Computed values

formula; symmetry; theory; result
LaNi2Pt; R-3m, #166; r2SCAN; "platinum 5d occupation number per atom 8.9; E_F-referenced center of mass of the occupied Pt 5d partial DOS -3.58 eV"
Au2Zn2Sb; I4/mmm, #139; r2SCAN; "gold 5d occupation number per atom 9.7; E_F-referenced center of mass of the occupied Au 5d partial DOS -5.02 eV; zinc 3d occupation number per atom 10; E_F-referenced center of mass of the occupied Zn 3d partial DOS -7.65 eV; antimony 5s occupation number per atom 1.9; E_F-referenced center of mass of the occupied Sb 5s partial DOS -9.11 eV"
La2CoMnO6; C2/m; r²SCAN+U; "manganese 3d occupation number per atom 4.8; normalized first moment of the occupied Mn 3d projected density of states about the VBM -4.37 eV; oxygen 2p occupation number per atom 4.9; normalized first moment of the occupied O 2p projected density of states about the VBM -3.10 eV"
C18H17Cl2NO5; P1, #1; r²SCAN+rVV10; "carbon 2p occupation number per atom 2.7; normalized first moment of the occupied C 2p projected density of states about the VBM -5.09 eV; hydrogen 1s occupation number per atom 0.7; normalized first moment of the occupied H 1s projected density of states about the VBM -5.70 eV; oxygen 2p occupation number per atom 4.4; normalized first moment of the occupied O 2p projected density of states about the VBM -4.10 eV"